Computed values

the Sc-Pd-Au compound ScPd₅Au₂ in #55 was studied in r2SCAN, where its states at the Fermi level equals 0.27 per eV per atom.

Within r2SCAN, the Fe-Co-Ir compound Fe₂CoIr₃ in #65 is found to have a states at the Fermi level of 0.40 per eV per atom.

Within r2SCAN, Y4NSe2S in P2/m is found to have a states at the Fermi level of 0.35 per eV per atom.

Within r2SCAN, PuCoBC in #129 is found to have a states at the Fermi level of 0.70 per eV per atom.

the uranium neptunium zirconium nitride U₂NpZrN₄ in #10 was studied in r2SCAN, where its states at the Fermi level equals 0.57 per eV per atom.

the Ca-Ti-Pt-Al compound CaTiPt₂Al in #119 was studied in r2SCAN, where its states at the Fermi level equals 0.81 per eV per atom.

Within r2SCAN, the niobium indium carbide Nb₄InC₃ in #194 is found to have a states at the Fermi level of 0.28 per eV per atom.

Within r2SCAN, Mg3Ga2Al2 in Immm is found to have a states at the Fermi level of 0.33 per eV per atom.

Within r2SCAN, Ca2ZrPd9 in P4/mmm is found to have a states at the Fermi level of 0.51 per eV per atom.

the La-Ag-In compound La₆AgIn₅ in #65 was studied in r2SCAN, where its states at the Fermi level equals 0.82 per eV per atom.

Within r2SCAN, ordered LaPd₂Sn₀.₅Si₁.₅ in #115 is found to have a states at the Fermi level of 0.56 per eV per atom.

the Y-Rh-In compound Y₅Rh₄In in #123 was studied in r2SCAN, where its states at the Fermi level equals 0.44 per eV per atom.

Within r²SCAN+rVV10, the yttrium telluride YTe₅ in #63 is found to have a states at the Fermi level of 0.28 per eV per atom.

Within r2SCAN, Sc₄MgC₂S in #187 is found to have a states at the Fermi level of 0.31 per eV per atom.

Within r2SCAN, the Mo-Ni-Pd compound MoNi₄Pd₃ in #139 is found to have a states at the Fermi level of 0.75 per eV per atom.

Ni3CuGe2 in Imma was studied in r2SCAN, where its states at the Fermi level equals 0.45 per eV per atom.

Within r²SCAN+rVV10, the sodium thallium gold telluride NaTlAu₂Te₂ in #164 is found to have a states at the Fermi level of 0.032 per eV per atom.

the Fe-Pt-Cu compound Fe₂PtCu in #65 was studied in r2SCAN, where its states at the Fermi level equals 0.50 per eV per atom.

the manganese palladium telluride MnPdTe in #216 was studied in r2SCAN, where its states at the Fermi level equals 0.022 per eV per atom.

the Ti-Pt-Zn compound TiPtZn in #194 was studied in r2SCAN, where its states at the Fermi level equals 0.43 per eV per atom.

the radium technetium phosphide RaTc₂P₂ in #139 was studied in r2SCAN, where its states at the Fermi level equals 0.62 per eV per atom.

the Y-Zn-Ga compound Y₂Zn₂Ga in #12 was studied in r2SCAN, where its states at the Fermi level equals 0.69 per eV per atom.

Ta3Mn3C in I41md was studied in r2SCAN, where its states at the Fermi level equals 0.37 per eV per atom.

Within r²SCAN+rVV10, Y₃Te₂S in #139 is found to have a states at the Fermi level of 0.39 per eV per atom.